[r2SCAN+rVV10] Cs3RhCl7 in P4/mbm: magnetic moment per formula unit = 0.00 μB
[PBE+U] ZnCu3Mn2F12 in Cmmm, #65 (remark: another spin order may be lower): net moment per formula unit = 13.00 μB
[r2SCAN meta-GGA] UPaMgO6 in P-31c, #163: net moment per formula unit = 1.00 μB
[DFT (PBEsol)] Ni2FeAlC in P4/mmm, #123 (remark: another spin order may be lower): magnetic moment per formula unit = 0.80 μB
[TM] CrGa2S4 in P-3m1 (remark: another spin order may be lower): magnetic moment = 3.61 μB per formula unit
[r2SCAN meta-GGA] hunchunite (PbAu2): magnetic moment = 0.00 μB/formula unit
[optB86b-vdW] cementite (Fe3C) in Pnma, #62: net magnetic moment = 5.37 μB/formula unit
[r2SCAN meta-GGA] IrMnP in P-62m, #189 (remark: another spin order may be lower): total spin moment per formula unit = 3.51 μB
[r2SCAN+rVV10] CrNiSe2 in P2_1/c, #14: total magnetic moment = 0.00 μB per formula unit
[DFT (PBE)] La2Co3 in Cmce: magnetic moment = 0.00 μB per formula unit
[r2SCAN meta-GGA] NaUAsO6 in P312: net magnetic moment = 0.00 μB per formula unit
[r2SCAN+rVV10] In7Mg16Cu8AgSe32 in P1, #1: total spin moment per formula unit = 0.00 μB
[r2SCAN meta-GGA] AlRu15CrGe15 in R3, #146 (remark: the magnetic order is undecided): magnetic moment = 3.00 μB/formula unit
[DFT (PBE)] AlAgLa in I4_1md, #109: net magnetic moment = 0.00 μB per formula unit
[HSEsol] ScCrCu2O4 in C2/m, #12: net magnetic moment = 0.00 μB per formula unit
[BLYP] inverse Heusler GaCoFe2: magnetic moment per formula unit = 5.45 μB